Simulation summary

BaRhAuP [P4/nmm] by r²SCAN -> interband ε2 (3 eV) 7.0, interband ε2 (5 eV) 5.3
Al2ZnSeTe3 [P1], -2.25% uniaxial deformation along [001], cell otherwise fixed by TASK -> theoretical band gap 2.88 eV